Simulation summary

optB88-vdW gives YGaAl2N4 in Pmm2 a cell volume V (Z = 1) of 101.6 Å³ and a volume per atom of 12.70 Å³.
MACE-MPA-0 (machine-learned potential) gives Be3Zn3SeTe5 in No. 156 a unit cell volume (Z = 1) of 304.5 Å³.